DFT results

Compound; Symmetry; Functional; Unit cell volume [Å³]; Number of atoms in the cell
tetragonal silicon disulfide; I-42d, no. 122; DFT (LDA); 245.9; 12